{"compound": "HgN2Br2", "space_group": "C2/m", "method": "r²SCAN+rVV10", "absolute value of the nuclear quadrupole coupling constant of bromine [MHz]": 312, "highest ν_NQR(Br) [MHz]": 156}
{"compound": "YNi2(110)/barium orthostannate (001) junction", "method": "r²SCAN+rVV10", "remark": "this method failed a lab check: work of separation", "ideal work of separation [J m-2]": 1.47}
{"compound": "TaCo4Ga3(1 0 0) surface", "space_group": "I4/mmm", "system": "6.1-Å-thick slab", "method": "HISS", "remark": "doubtful: it includes the strain energy of another functional's geometry", "E_surf [J m-2]": 1.50}
{"compound": "Ti6Co2Rh", "space_group": "Immm", "method": "r2SCAN meta-GGA", "magnetic polarization J [T]": 0.027, "spin polarization at E_F [%]": 3}